DFT results

formula & space group & functional & result \\
\hline
monoclinic Bi$_{2}$SiO$_{5}$ & C2/c & DFT (r2SCAN) & RMS atomic displacement (O, a axis, 298 K) 0.121 Å; √⟨u_b²⟩ of O at 298 K 0.125 Å; rms displacement of O along c at 298 K 0.139 Å \\
defect chalcopyrite ZnGa2S4 & I-4 & DFT (r2SCAN) & rms displacement of Zn along c at 298 K 0.108 Å; root-mean-square displacement of zinc perpendicular to the c axis at 298 K 0.101 Å; rms displacement of Ga along c at 298 K 0.089 Å; root-mean-square displacement of gallium perpendicular to the c axis at 298 K 0.093 Å; rms displacement of S along c at 298 K 0.093 Å; root-mean-square displacement of sulfur perpendicular to the c axis at 298 K 0.093 Å \\
rhombohedral PdZrF$_{6}$ & R$\bar{3}$ & DFT (r2SCAN) & rms displacement of Pd along c at 298 K 0.092 Å; root-mean-square displacement of palladium perpendicular to the c axis at 298 K 0.107 Å; rms displacement of Zr along c at 298 K 0.090 Å; root-mean-square displacement of zirconium perpendicular to the c axis at 298 K 0.107 Å; rms displacement of F along c at 298 K 0.144 Å; root-mean-square displacement of fluorine perpendicular to the c axis at 298 K 0.146 Å \\
monoclinic Cu$_{2}$GeSe$_{3}$ & Cc & DFT (r2SCAN) & RMS atomic displacement (Se, a axis, 298 K) 0.100 Å; √⟨u_b²⟩ of Se at 298 K 0.100 Å; rms displacement of Se along c at 298 K 0.106 Å \\
rhombohedral AlTa$_{3}$(PO$_{4}$)$_{6}$ & R3 & DFT (r2SCAN) & rms displacement of O along c at 298 K 0.114 Å; root-mean-square displacement of oxygen perpendicular to the c axis at 298 K 0.112 Å \\
triclinic Na$_{4}$WO$_{5}$ & P$\bar{1}$ & DFT (r2SCAN) & RMS atomic displacement (Na, a axis, 298 K) 0.107 Å; √⟨u_b²⟩ of Na at 298 K 0.121 Å; rms displacement of Na along c at 298 K 0.117 Å; RMS atomic displacement (W, a axis, 298 K) 0.071 Å; √⟨u_b²⟩ of W at 298 K 0.084 Å; rms displacement of W along c at 298 K 0.064 Å \\
monoclinic Cs$_{2}$Rb$_{3}$KI$_{6}$ & C2/m & r2SCAN+rVV10 & RMS atomic displacement (K, a axis, 298 K) 0.201 Å; √⟨u_b²⟩ of K at 298 K 0.207 Å; rms displacement of K along c at 298 K 0.209 Å; RMS atomic displacement (I, a axis, 298 K) 0.197 Å; √⟨u_b²⟩ of I at 298 K 0.197 Å; rms displacement of I along c at 298 K 0.196 Å \\
kukharenkoite-(La) (Ba$_{2}$La(CO$_{3}$)$_{3}$F) & - & DFT (r2SCAN) & RMS atomic displacement (Ba, a axis, 298 K) 0.086 Å; √⟨u_b²⟩ of Ba at 298 K 0.093 Å; rms displacement of Ba along c at 298 K 0.091 Å; RMS atomic displacement (La, a axis, 298 K) 0.077 Å; √⟨u_b²⟩ of La at 298 K 0.074 Å; rms displacement of La along c at 298 K 0.080 Å \\
monoclinic SrSnGeO$_{5}$ & C2/c & DFT (r2SCAN) & RMS atomic displacement (Sr, a axis, 298 K) 0.106 Å; √⟨u_b²⟩ of Sr at 298 K 0.069 Å; rms displacement of Sr along c at 298 K 0.144 Å; RMS atomic displacement (Sn, a axis, 298 K) 0.066 Å; √⟨u_b²⟩ of Sn at 298 K 0.063 Å; rms displacement of Sn along c at 298 K 0.061 Å \\
tetragonal Ca$_{4}$SnS$_{5}$ & I4 & DFT (r2SCAN) & rms displacement of Ca along c at 298 K 0.096 Å; root-mean-square displacement of calcium perpendicular to the c axis at 298 K 0.097 Å; rms displacement of Sn along c at 298 K 0.096 Å; root-mean-square displacement of tin perpendicular to the c axis at 298 K 0.113 Å; rms displacement of S along c at 298 K 0.098 Å; root-mean-square displacement of sulfur perpendicular to the c axis at 298 K 0.096 Å \\
orthorhombic Ba$_{2}$MnAs$_{2}$ & Ibam & r2SCAN+rVV10 & RMS atomic displacement (Ba, a axis, 298 K) 0.118 Å; √⟨u_b²⟩ of Ba at 298 K 0.110 Å; rms displacement of Ba along c at 298 K 0.107 Å; RMS atomic displacement (Mn, a axis, 298 K) 0.102 Å; √⟨u_b²⟩ of Mn at 298 K 0.109 Å; rms displacement of Mn along c at 298 K 0.103 Å \\
tetragonal AgCuIn$_{2}$S$_{4}$ & I$\bar{4}$2m & DFT (r2SCAN) & rms displacement of S along c at 298 K 0.108 Å; root-mean-square displacement of sulfur perpendicular to the c axis at 298 K 0.113 Å \\
monoclinic Al$_{4}$SnS$_{7}$ & Pc & DFT (r2SCAN) & RMS atomic displacement (Al, a axis, 298 K) 0.101 Å; √⟨u_b²⟩ of Al at 298 K 0.105 Å; rms displacement of Al along c at 298 K 0.105 Å; RMS atomic displacement (Sn, a axis, 298 K) 0.129 Å; √⟨u_b²⟩ of Sn at 298 K 0.118 Å; rms displacement of Sn along c at 298 K 0.167 Å \\
rhombohedral BaZn(SeO$_{4}$)$_{2}$ & R$\bar{3}$ & DFT (r2SCAN) & rms displacement of O along c at 298 K 0.121 Å; root-mean-square displacement of oxygen perpendicular to the c axis at 298 K 0.104 Å \\
rhombohedral YCr(BO$_{3}$)$_{2}$ & R$\bar{3}$ & r2SCAN+U & rms displacement of Y along c at 298 K 0.064 Å; root-mean-square displacement of yttrium perpendicular to the c axis at 298 K 0.074 Å; rms displacement of Cr along c at 298 K 0.062 Å; root-mean-square displacement of chromium perpendicular to the c axis at 298 K 0.055 Å; rms displacement of B along c at 298 K 0.075 Å; root-mean-square displacement of boron perpendicular to the c axis at 298 K 0.065 Å \\
Ca2Pd3Ge & R-3m & DFT (r2SCAN) & rms displacement of Ca along c at 298 K 0.101 Å; root-mean-square displacement of calcium perpendicular to the c axis at 298 K 0.105 Å; rms displacement of Pd along c at 298 K 0.096 Å; root-mean-square displacement of palladium perpendicular to the c axis at 298 K 0.088 Å; rms displacement of Ge along c at 298 K 0.082 Å; root-mean-square displacement of germanium perpendicular to the c axis at 298 K 0.091 Å \\